| formula | space group | functional | remark | result |
|---|---|---|---|---|
| Li3PSe4 | Pmn21 | r2SCAN meta-GGA | - | conventional cell volume 371.0 Å³; number of atoms in the cell 16; volume per atom 23.19 Å³ |
| yttrium oxytungstate | C2/c | r2SCAN+rVV10 | - | unit-cell volume (Z = 8) 902.9 Å³ |
| YZrGe | I4/mmm | DFT (PBEsol) | - | unit cell volume (Z = 4) 265.5 Å³; volume per atom 22.12 Å³ |
| ZnGa4As4S | R3m | r2SCAN meta-GGA | - | cell volume V (hexagonal axes, 30 atoms) 665.9 Å³ |
| Co2ZnAl | Fm-3m | r2SCAN meta-GGA | - | cell volume 183.7 Å³; number of atoms in the cell 16; volume per atom 11.48 Å³ |
| KNdS2 | R-3m | r2SCAN meta-GGA | - | cell volume (hexagonal axes, Z = 3) 332.6 Å³; volume per atom 27.72 Å³ |
| CaSc5Pd6 | Cmmm | r2SCAN meta-GGA | - | cell volume V (24 atoms) 441.4 Å³; volume per atom 18.39 Å³ |
| RuNi4Ag3 | P1 | r2SCAN meta-GGA | doubtful | cell volume (Z = 1) 108.6 Å³; volume per atom 13.58 Å³ |
| BaMgB2O5 | P21/c | r2SCAN meta-GGA | - | volume of the unit cell (36 atoms) 443.2 Å³; volume per atom 12.31 Å³ |
| InSc2AlN4 | P3m1 | PET-OMAD-S (machine-learned potential) | - | volume of the unit cell 108.0 Å³; number of formula units Z 1 |
| RhCu2Zn6 | C2/m | r2SCAN meta-GGA | - | unit cell volume (18 atoms) 236.9 Å³ |
| MgAu2SnS4 | I-4 | DFT (PBEsol) | - | conventional cell volume 366.9 Å³; number of atoms in the cell 16 |
| Co4Ni4Si3Ge | Pm | PET-OMat-S (machine-learned potential) | - | unit cell volume 132.3 Å³; number of formula units Z 1 |
| SrCaAgP | F-43m | AM05 | - | volume of the conventional unit cell 387.9 Å³; number of atoms in the cell 16 |
| TbCu4Ag | F-43m | r2SCAN meta-GGA | - | unit-cell volume 355.2 Å³; number of formula units Z 4; volume per atom 14.80 Å³ |
| Ir5Au | P4/mmm | r2SCAN+rVV10 | - | conventional cell volume 87.55 Å³; number of atoms in the cell 6 |